Q: What does r2SCAN+rVV10 give for amorphous Hf57Ta43 oxide (remark: a learned potential made the glass; this method failed its lab check; its conductivities tend to be low)?
A: The thermal conductivity (Allen-Feldman, 100 K) is 0.364 W/m-K, the thermal conductivity (Allen-Feldman, 150 K) is 0.495 W/m-K, the thermal conductivity (Allen-Feldman, 200 K) is 0.595 W/m-K, the thermal conductivity (Allen-Feldman, 250 K) is 0.672 W/m-K, the thermal conductivity (Allen-Feldman, 400 K) is 0.803 W/m-K and the thermal conductivity (Allen-Feldman, 500 K) is 0.845 W/m-K.

Task: estimate the r2SCAN+rVV10 result for amorphous Ta73La27 oxide (remark: a learned potential made the glass; this method failed its lab check; its conductivities tend to be low).
Answer: thermal conductivity (Allen-Feldman, 100 K) 0.343 W/m-K, thermal conductivity (Allen-Feldman, 150 K) 0.452 W/m-K, thermal conductivity (Allen-Feldman, 200 K) 0.532 W/m-K, thermal conductivity (Allen-Feldman, 250 K) 0.591 W/m-K, thermal conductivity (Allen-Feldman, 400 K) 0.691 W/m-K and thermal conductivity (Allen-Feldman, 500 K) 0.724 W/m-K

Q: What does r2SCAN+rVV10 give for melt-quenched amorphous Zn$_{0.71}$Ga$_{0.15}$In$_{0.14}$O$_{1.15}$ (remark: a learned potential made the glass; this method failed its lab check; its conductivities tend to be low)?
A: The thermal conductivity (Allen-Feldman, 100 K) is 0.465 W/m-K, the thermal conductivity (Allen-Feldman, 150 K) is 0.589 W/m-K, the thermal conductivity (Allen-Feldman, 200 K) is 0.669 W/m-K, the thermal conductivity (Allen-Feldman, 250 K) is 0.723 W/m-K, the thermal conductivity (Allen-Feldman, 400 K) is 0.804 W/m-K and the thermal conductivity (Allen-Feldman, 500 K) is 0.827 W/m-K.

Q: What does r2SCAN+rVV10 give for melt-quenched amorphous Ge$_{0.15}$As$_{0.27}$Te$_{0.15}$Se$_{0.43}$ (remark: a learned potential made the glass; this method failed its lab check; its conductivities tend to be low)?
A: The thermal conductivity (Allen-Feldman, 100 K) is 0.122 W/m-K, the thermal conductivity (Allen-Feldman, 150 K) is 0.128 W/m-K, the thermal conductivity (Allen-Feldman, 200 K) is 0.131 W/m-K, the thermal conductivity (Allen-Feldman, 250 K) is 0.133 W/m-K, the thermal conductivity (Allen-Feldman, 400 K) is 0.135 W/m-K and the thermal conductivity (Allen-Feldman, 500 K) is 0.135 W/m-K.

Q: What does r2SCAN+rVV10 give for amorphous Zn46Ga32Sn22 oxide (remark: a learned potential made the glass; this method failed its lab check; its conductivities tend to be low)?
A: The thermal conductivity (Allen-Feldman, 600 K) is 0.932 W/m-K.

Q: What does r2SCAN+rVV10 give for amorphous C85B15 at 3.274 g/cm³ (remark: a learned potential made the glass; the glass is under strong stress; this method failed its lab check; its conductivities tend to be low)?
A: The thermal conductivity (Allen-Feldman, 600 K) is 3.77 W/m-K.

Task: estimate the r2SCAN+rVV10 result for amorphous Si60Bi25Hf15 oxide (remark: a learned potential made the glass; this method failed its lab check; its conductivities tend to be low).
Answer: thermal conductivity (Allen-Feldman, 100 K) 0.294 W/m-K, thermal conductivity (Allen-Feldman, 150 K) 0.385 W/m-K, thermal conductivity (Allen-Feldman, 200 K) 0.448 W/m-K, thermal conductivity (Allen-Feldman, 250 K) 0.495 W/m-K, thermal conductivity (Allen-Feldman, 400 K) 0.580 W/m-K and thermal conductivity (Allen-Feldman, 500 K) 0.612 W/m-K

Task: estimate the r2SCAN+rVV10 result for melt-quenched amorphous Ge$_{0.15}$As$_{0.21}$Te$_{0.49}$Se$_{0.15}$ (remark: a learned potential made the glass; this method failed its lab check; its conductivities tend to be low).
Answer: thermal conductivity (Allen-Feldman, 600 K) 0.128 W/m-K

Task: estimate the r2SCAN+rVV10 result for amorphous As38Ge26Se36 (remark: a learned potential made the glass; this method failed its lab check; its conductivities tend to be low).
Answer: thermal conductivity (Allen-Feldman, 600 K) 0.170 W/m-K

Task: estimate the r2SCAN+rVV10 result for amorphous Si72Zn28 oxide (remark: a learned potential made the glass; this method failed its lab check; its conductivities tend to be low).
Answer: thermal conductivity (Allen-Feldman, 100 K) 0.405 W/m-K, thermal conductivity (Allen-Feldman, 150 K) 0.543 W/m-K, thermal conductivity (Allen-Feldman, 200 K) 0.638 W/m-K, thermal conductivity (Allen-Feldman, 250 K) 0.706 W/m-K, thermal conductivity (Allen-Feldman, 400 K) 0.828 W/m-K and thermal conductivity (Allen-Feldman, 500 K) 0.873 W/m-K

Q: What does r2SCAN+rVV10 give for hafnium silicon zirconium oxide glass (Si/(Hf+Si+Zr) = 0.36, Zr/(Hf+Si+Zr) = 0.18) (remark: a learned potential made the glass; this method failed its lab check; its conductivities tend to be low)?
A: The thermal conductivity (Allen-Feldman, 600 K) is 0.819 W/m-K.

Q: What does r2SCAN+rVV10 give for melt-quenched amorphous SiAlO$_{x}$N$_{y}$ (Si:Al = 95:5, O:N = 5:95) (remark: a learned potential made the glass; this method failed its lab check; its conductivities tend to be low)?
A: The thermal conductivity (Allen-Feldman, 100 K) is 0.518 W/m-K, the thermal conductivity (Allen-Feldman, 150 K) is 0.857 W/m-K, the thermal conductivity (Allen-Feldman, 200 K) is 1.12 W/m-K, the thermal conductivity (Allen-Feldman, 250 K) is 1.33 W/m-K, the thermal conductivity (Allen-Feldman, 400 K) is 1.68 W/m-K and the thermal conductivity (Allen-Feldman, 500 K) is 1.80 W/m-K.

Q: What does r2SCAN+rVV10 give for melt-quenched amorphous In$_{0.58}$Ga$_{0.3}$Sn$_{0.12}$O$_{1.56}$ (remark: a learned potential made the glass; this method failed its lab check; its conductivities tend to be low)?
A: The thermal conductivity (Allen-Feldman, 100 K) is 0.447 W/m-K, the thermal conductivity (Allen-Feldman, 150 K) is 0.584 W/m-K, the thermal conductivity (Allen-Feldman, 200 K) is 0.678 W/m-K, the thermal conductivity (Allen-Feldman, 250 K) is 0.743 W/m-K, the thermal conductivity (Allen-Feldman, 400 K) is 0.843 W/m-K and the thermal conductivity (Allen-Feldman, 500 K) is 0.873 W/m-K.

Q: What does r2SCAN+rVV10 give for melt-quenched amorphous Si$_{0.66}$Al$_{0.12}$P$_{0.12}$Y$_{0.1}$O$_{1.95}$ (remark: a learned potential made the glass; this method failed its lab check; its conductivities tend to be low)?
A: The thermal conductivity (Allen-Feldman, 600 K) is 0.984 W/m-K.

Task: estimate the r2SCAN+rVV10 result for melt-quenched amorphous Al$_{0.75}$Hf$_{0.25}$O$_{1.625}$ (remark: a learned potential made the glass; this method failed its lab check; its conductivities tend to be low).
Answer: thermal conductivity (Allen-Feldman, 600 K) 1.35 W/m-K

Q: What does r2SCAN+rVV10 give for amorphous Ga52Ge28Si20 oxide (remark: a learned potential made the glass; this method failed its lab check; its conductivities tend to be low)?
A: The thermal conductivity (Allen-Feldman, 100 K) is 0.395 W/m-K, the thermal conductivity (Allen-Feldman, 150 K) is 0.512 W/m-K, the thermal conductivity (Allen-Feldman, 200 K) is 0.586 W/m-K, the thermal conductivity (Allen-Feldman, 250 K) is 0.636 W/m-K, the thermal conductivity (Allen-Feldman, 400 K) is 0.719 W/m-K and the thermal conductivity (Allen-Feldman, 500 K) is 0.745 W/m-K.